{"compound": "tantalum niobium germanide TaNb6Ge", "space_group": "R-3m, rhombohedral", "method": "r2SCAN meta-GGA", "interband ε2 (3 eV)": 18, "interband ε2 (5 eV)": 18}
{"compound": "Sc4BiSbSe2", "space_group": "P2/m, monoclinic", "method": "r2SCAN meta-GGA", "interband ε2 (0.5 eV)": 13, "interband ε2 (0.75 eV)": 16, "interband ε2 (1 eV)": 11, "interband ε2 (1.25 eV)": 10, "interband ε2 (1.5 eV)": 10, "interband ε2 (2 eV)": 9.0}
{"compound": "actinium aluminum silicide Ac3Al4Si6", "space_group": "P-3m1, trigonal", "method": "r2SCAN meta-GGA", "interband ε2 (0.5 eV)": 43, "interband ε2 (0.75 eV)": 31, "interband ε2 (1 eV)": 17, "interband ε2 (1.25 eV)": 15, "interband ε2 (1.5 eV)": 18, "interband ε2 (2 eV)": 13}
{"compound": "CaY2O2", "space_group": "I4/mmm", "method": "r2SCAN+rVV10", "interband ε2 (0.5 eV)": 18, "interband ε2 (0.75 eV)": 9.3, "interband ε2 (1 eV)": 5.0, "interband ε2 (1.25 eV)": 1.9, "interband ε2 (1.5 eV)": 3.1, "interband ε2 (2 eV)": 4.7}
{"compound": "titanium bismuth phosphide Ti4Bi2P", "space_group": "I4/mcm, tetragonal", "method": "r2SCAN meta-GGA", "interband ε2 (0.5 eV)": 42, "interband ε2 (0.75 eV)": 28, "interband ε2 (1 eV)": 26, "interband ε2 (1.25 eV)": 28, "interband ε2 (1.5 eV)": 28, "interband ε2 (2 eV)": 21}
{"compound": "tantalum rhodium germanide TaRhGe", "space_group": "P-6m2, hexagonal", "method": "r2SCAN meta-GGA", "interband ε2 (0.5 eV)": 54, "interband ε2 (0.75 eV)": 31, "interband ε2 (1 eV)": 23, "interband ε2 (1.25 eV)": 25, "interband ε2 (1.5 eV)": 33, "interband ε2 (2 eV)": 26}
{"compound": "CrMnPtGa", "space_group": "F-43m", "method": "r2SCAN meta-GGA", "interband ε2 (3 eV)": 12, "interband ε2 (5 eV)": 9.2}
{"compound": "SrY4Se5", "space_group": "C2/m", "method": "r2SCAN+rVV10", "interband ε2 (3 eV)": 1.1, "interband ε2 (5 eV)": 6.1}
{"compound": "As10Te3", "space_group": "R-3m", "method": "r2SCAN+rVV10", "interband ε2 (0.5 eV)": 39, "interband ε2 (0.75 eV)": 41, "interband ε2 (1 eV)": 43, "interband ε2 (1.25 eV)": 48, "interband ε2 (1.5 eV)": 39, "interband ε2 (2 eV)": 41}
{"compound": "Mg4InSn5 intermetallic", "space_group": "P4/mmm, tetragonal", "method": "r2SCAN meta-GGA", "interband ε2 (3 eV)": 8.2, "interband ε2 (5 eV)": 2.2}
{"compound": "bismuth palladium selenide BiPdSe", "space_group": "P3m1, trigonal", "method": "r2SCAN meta-GGA", "interband ε2 (0.5 eV)": 5.4, "interband ε2 (0.75 eV)": 16, "interband ε2 (1 eV)": 43, "interband ε2 (1.25 eV)": 38, "interband ε2 (1.5 eV)": 36, "interband ε2 (2 eV)": 33}
{"compound": "Nb2Ni2Sn intermetallic", "space_group": "Cmmm, orthorhombic", "method": "r2SCAN meta-GGA", "interband ε2 (0.5 eV)": 54, "interband ε2 (0.75 eV)": 40, "interband ε2 (1 eV)": 32, "interband ε2 (1.25 eV)": 25, "interband ε2 (1.5 eV)": 28, "interband ε2 (2 eV)": 26}
{"compound": "Ta3Rh2Pt3", "space_group": "Immm", "method": "r2SCAN meta-GGA", "interband ε2 (0.5 eV)": 90, "interband ε2 (0.75 eV)": 66, "interband ε2 (1 eV)": 31, "interband ε2 (1.25 eV)": 27, "interband ε2 (1.5 eV)": 26, "interband ε2 (2 eV)": 33}
{"compound": "yttrium gold silicide YAuSi", "space_group": "Pmmm, orthorhombic", "method": "r2SCAN meta-GGA", "interband ε2 (3 eV)": 13, "interband ε2 (5 eV)": 9.2}
{"compound": "La2PdCu intermetallic", "space_group": "Amm2, orthorhombic", "method": "r2SCAN meta-GGA", "interband ε2 (3 eV)": 11, "interband ε2 (5 eV)": 6.7}
{"compound": "Zr2InN", "space_group": "P63/mmc", "method": "r2SCAN meta-GGA", "interband ε2 (0.5 eV)": 26, "interband ε2 (0.75 eV)": 29, "interband ε2 (1 eV)": 28, "interband ε2 (1.25 eV)": 27, "interband ε2 (1.5 eV)": 24, "interband ε2 (2 eV)": 24}
{"compound": "Sc2TaRu3", "space_group": "Cmmm", "method": "r2SCAN meta-GGA", "interband ε2 (3 eV)": 20, "interband ε2 (5 eV)": 15}
{"compound": "Mg4Pd5Cu intermetallic", "space_group": "P4/mmm, tetragonal", "method": "r2SCAN meta-GGA", "interband ε2 (3 eV)": 7.3, "interband ε2 (5 eV)": 4.4}
{"compound": "Y6SbTe5", "space_group": "C2/m", "method": "r2SCAN+rVV10", "interband ε2 (0.5 eV)": 16, "interband ε2 (0.75 eV)": 4.0, "interband ε2 (1 eV)": 2.2, "interband ε2 (1.25 eV)": 1.8, "interband ε2 (1.5 eV)": 1.7, "interband ε2 (2 eV)": 2.3}
{"compound": "SrMgIn2Ga intermetallic", "space_group": "I-4m2, tetragonal", "method": "r2SCAN meta-GGA", "interband ε2 (0.5 eV)": 21, "interband ε2 (0.75 eV)": 22, "interband ε2 (1 eV)": 29, "interband ε2 (1.25 eV)": 25, "interband ε2 (1.5 eV)": 29, "interband ε2 (2 eV)": 30}
{"compound": "TmIr", "space_group": "Pm-3m", "method": "r2SCAN meta-GGA", "interband ε2 (3 eV)": 5.7, "interband ε2 (5 eV)": 14}
{"compound": "La2Rh3PdSn2 intermetallic", "space_group": "P3m1, trigonal", "method": "r2SCAN meta-GGA", "interband ε2 (3 eV)": 9.8, "interband ε2 (5 eV)": 8.2}
{"compound": "Ba2Pd3ZnSn4", "space_group": "P-4m2", "method": "r2SCAN meta-GGA", "interband ε2 (0.5 eV)": 54, "interband ε2 (0.75 eV)": 37, "interband ε2 (1 eV)": 28, "interband ε2 (1.25 eV)": 22, "interband ε2 (1.5 eV)": 17, "interband ε2 (2 eV)": 13}
{"compound": "NbWMo4 intermetallic", "space_group": "C2/m, monoclinic", "method": "r2SCAN meta-GGA", "interband ε2 (0.5 eV)": 39, "interband ε2 (0.75 eV)": 22, "interband ε2 (1 eV)": 25, "interband ε2 (1.25 eV)": 30, "interband ε2 (1.5 eV)": 31, "interband ε2 (2 eV)": 27}